First-principles data

rhombohedral Y$_3$La$_4$CaSe$_8$ (space group R$\bar{3}$m, no. 166) was studied in r2SCAN+rVV10, where its number of electrons in occupied 5d states per La atom equals 2.2, its number of electrons in occupied 4f states per La atom equals 0.2, its barycentre of the filled part of the La 4f band referenced to the Fermi energy equals -2.35 eV, its number of electrons in occupied 4d states per Y atom equals 2.1, its number of electrons in occupied 4p states per Se atom equals 4.6 and its barycentre of the filled part of the Se 4p band referenced to the Fermi energy equals -4.72 eV. Within r2SCAN, tetragonal SnNa$_3$RbO$_4$ (space group I4$_1$/a, no. 88) is found to have a number of electrons in occupied 2p states per O atom of 5.2 and a centroid of the occupied O 2p PDOS (E$_{VBM}$ = 0) of -0.79 eV. Within r2SCAN, monoclinic In$_2$PdNa$_2$O$_6$ (space group C2/m, no. 12) is found to have a number of electrons in occupied 2p states per O atom of 4.9 and a centroid of the occupied O 2p PDOS (E$_{VBM}$ = 0) of -2.15 eV. Within r2SCAN+rVV10, monoclinic C$_{18}$H$_{26}$N$_2$Se$_2$Sn (space group C2, no. 5) is found to have a number of electrons in occupied 5p states per Sn atom of 1.6, a centroid of the occupied Sn 5p PDOS (E$_{VBM}$ = 0) of -2.27 eV, a number of electrons in occupied 2p states per C atom of 2.9, a centroid of the occupied C 2p PDOS (E$_{VBM}$ = 0) of -4.92 eV, a number of electrons in occupied 4p states per Se atom of 4.3 and a centroid of the occupied Se 4p PDOS (E$_{VBM}$ = 0) of -1.65 eV. orthorhombic Ba$_2$SiO$_4$ (space group Pnma, no. 62) was studied in r2SCAN, where its number of electrons in occupied 5p states per Ba atom equals 5.9, its centroid of the occupied Ba 5p PDOS (E$_{VBM}$ = 0) equals -10.63 eV, its number of electrons in occupied 3p states per Si atom equals 0.9, its centroid of the occupied Si 3p PDOS (E$_{VBM}$ = 0) equals -3.25 eV, its number of electrons in occupied 2p states per O atom equals 5.3 and its centroid of the occupied O 2p PDOS (E$_{VBM}$ = 0) equals -1.76 eV. monoclinic Ga$_2$RhLa$_2$ (space group C2/m, no. 12) was studied in r2SCAN, where its number of electrons in occupied 4s states per Ga atom equals 1.1, its barycentre of the filled part of the Ga 4s band referenced to the Fermi energy equals -6.39 eV, its number of electrons in occupied 4p states per Ga atom equals 2.0 and its barycentre of the filled part of the Ga 4p band referenced to the Fermi energy equals -2.07 eV. Within r2SCAN, β-TeO$_3$ is found to have a number of electrons in occupied 5s states per Te atom of 0.7, a centroid of the occupied Te 5s PDOS (E$_{VBM}$ = 0) of -10.07 eV, a number of electrons in occupied 5p states per Te atom of 1.2, a centroid of the occupied Te 5p PDOS (E$_{VBM}$ = 0) of -5.99 eV, a number of electrons in occupied 2p states per O atom of 5.0 and a centroid of the occupied O 2p PDOS (E$_{VBM}$ = 0) of -2.30 eV. Within r2SCAN, tetragonal SnRh$_4$Mn$_3$ (space group I4/mmm, no. 139) is found to have a number of electrons in occupied 3d states per Mn atom of 5.5, a barycentre of the filled part of the Mn 3d band referenced to the Fermi energy of -2.55 eV, a number of electrons in occupied 4d states per Rh atom of 8.5, a barycentre of the filled part of the Rh 4d band referenced to the Fermi energy of -2.39 eV, a number of electrons in occupied 5s states per Sn atom of 1.3 and a barycentre of the filled part of the Sn 5s band referenced to the Fermi energy of -8.41 eV.